Computed values

Task: estimate the r2SCAN shifted to the HSE06 gap result for BeMnSe₂ (space group I4̄2d, no. 122).
Answer: refractive index at long wavelengths 2.40, electronic permittivity 5.78, refractive index at 589 nm 2.54, birefringence at long wavelengths 0.038, birefringence at 589 nm 0.047 and Abbe number 14

Task: estimate the r2SCAN+rVV10 shifted to the HSE06 gap result for C₃Se₂Cl₄ (space group P2₁/m, no. 11).
Answer: refractive index at long wavelengths 2.23, electronic permittivity 4.99, refractive index at 589 nm 2.45, birefringence at long wavelengths 0.903, birefringence at 589 nm 1.211 and onset of direct absorption at 1 per μm 2.65 eV